Simulation summary

[HSEsol] AgBeSi3P5 [P1]: volume of the conventional unit cell = 178.2 Å³, number of atoms in the cell = 10, volume per atom = 17.82 Å³
[DFT (PBE)] hexagonal Cu1 Ge1 Sc1 [No. 189]: cell volume = 147.8 Å³, number of atoms in the cell = 9
[r²SCAN+U+rVV10] monoclinic Ca1 Mn2 O4 [No. 11]: volume of the unit cell (Z = 2) = 170.4 Å³
[r2SCAN meta-GGA] cubic Fe64 Pt1 Si63 [No. 221]: cell volume (Z = 1) = 1306 Å³, volume per atom = 10.20 Å³
[PBE+D3(BJ)] hexagonal ZrCl3 (zirconium trichloride) [No. 193]: cell volume V = 208.6 Å³, number of formula units Z = 2
[DFT (PBEsol)] RhAl3 [Pm-3m]: unit cell volume (Z = 1) = 56.75 Å³, volume per atom = 14.19 Å³
[HSEsol] tetragonal Cu11 Na1 Nb4 Te16 [No. 121]: cell volume (64 atoms) = 1727 Å³, volume per atom = 26.98 Å³
[r2SCAN meta-GGA] monoclinic Au1 Li1 O2 [No. 12]: volume of the unit cell = 90.56 Å³, number of atoms in the cell = 8
[AM05] tetragonal Hf1 O4 Zr1 [No. 115]: unit cell volume = 66.37 Å³, number of formula units Z = 1
[r2SCAN meta-GGA] hexagonal Au2 Ga2 Mg1 [No. 194]: cell volume V (Z = 2) = 196.3 Å³
[r2SCAN meta-GGA] orthorhombic Dy3 Ga1 O6 [No. 36]: conventional cell volume = 528.8 Å³, number of atoms in the cell = 40
[r2SCAN meta-GGA] orthorhombic C4 Ho1 Lu1 Nb2 [No. 74]: volume of the unit cell (32 atoms) = 409.6 Å³
[DFT (PBEsol)] alpha-titanium [No. 194]: unit-cell volume = 33.27 Å³, number of atoms in the cell = 2, volume per atom = 16.63 Å³
[r2SCAN meta-GGA] cubic Co1 Fe1 [No. 221]: conventional cell volume (Z = 1) = 22.83 Å³
[DFT (PBEsol)] monoclinic Al1 As1 Ga3 P1 Sb2 [No. 6]: unit-cell volume = 199.1 Å³, number of formula units Z = 1, volume per atom = 24.89 Å³
[PET-MAD-S 1.6 (machine-learned potential)] orthorhombic Al1 B3 P3 Sb1 [No. 38]: cell volume V = 242.7 Å³, number of formula units Z = 2